* orthorhombic La<sub>2</sub>Pt<sub>2</sub>Sb (Cmmm, #65): r²SCAN total magnetic moment per atom 0.00 μB per atom
* monoclinic RbCrRe<sub>2</sub>As<sub>3</sub> (P2<sub>1</sub>/m, #11): r²SCAN+rVV10 total magnetic moment per atom 0.00 μB per atom
* orthorhombic Li<sub>4</sub>SnS<sub>4</sub> (Fmm2, #42): GGA-PBEsol total magnetic moment per atom 0.00 μB per atom
* tetragonal KCu<sub>2</sub>GeTe<sub>4</sub> (I-42m, #121): r²SCAN total magnetic moment per atom 0.00 μB per atom
* CaBiO3 (R3): r²SCAN+rVV10 total magnetic moment per atom 0.00 μB per atom
* MoCuGa4 (I4/mmm): r²SCAN total magnetic moment per atom 0.00 μB per atom
* cubic LiCo<sub>2</sub> (Fd-3m, #227): GGA-PBE total magnetic moment per atom 1.03 μB per atom
* orthorhombic LiGaBr<sub>4</sub> (Cmcm, #63): rev-vdW-DF2 total magnetic moment per atom 0.00 μB per atom
* tetragonal Cu<sub>2</sub>Al<sub>3</sub>AsSe<sub>4</sub> (P-4m2, #115): r²SCAN total magnetic moment per atom 0.00 μB per atom
* Na2IrO4 (C2/c): r²SCAN+rVV10 total magnetic moment per atom 0.00 μB per atom
* rhombohedral BaLaF<sub>5</sub> (R-3m, #166): r²SCAN total magnetic moment per atom 0.00 μB per atom
* Li3Sb (Fm-3m): HSE total magnetic moment per atom 0.00 μB per atom
* hexagonal Cs<sub>5</sub>SeI<sub>3</sub> (P6<sub>3</sub>/mcm, #193): r²SCAN+rVV10 total magnetic moment per atom 0.00 μB per atom
* tetragonal BaPdPb<sub>3</sub> (I4mm, #107): r²SCAN total magnetic moment per atom 0.00 μB per atom
* cubic LaIr (Pm-3m, #221): GGA-PBE total magnetic moment per atom 0.00 μB per atom
* trigonal Cs<sub>4</sub>Ag<sub>4</sub>Te<sub>3</sub>Cl<sub>2</sub> (P3m1, #156): r²SCAN total magnetic moment per atom 0.00 μB per atom
* tetragonal Cs<sub>2</sub>YCuSb<sub>2</sub> (P-4m2, #115): r²SCAN total magnetic moment per atom 0.00 μB per atom
* NaLi3Zn2Cl8 (R-3m): r²SCAN+rVV10 total magnetic moment per atom 0.00 μB per atom
* Zr3Te2 (I4/mmm): r²SCAN+D4 total magnetic moment per atom 0.00 μB per atom
* tetragonal Cs<sub>2</sub>LiFeF<sub>6</sub> (P4/mmm, #123): r²SCAN+U total magnetic moment per atom 0.00 μB per atom
* monoclinic LaI<sub>2</sub> (C2/m, #12): r²SCAN+rVV10 total magnetic moment per atom 0.00 μB per atom
* norsethite BaMg(CO<sub>3</sub>)<sub>2</sub> (R-3c, #167): r²SCAN total magnetic moment per atom 0.00 μB per atom
* cubic RhAuZn<sub>2</sub> (Fm-3m, #225): r²SCAN total magnetic moment per atom 0.00 μB per atom
* monoclinic Na<sub>3</sub>LiGe<sub>2</sub>O<sub>6</sub> (C2/m, #12): r²SCAN total magnetic moment per atom 0.00 μB per atom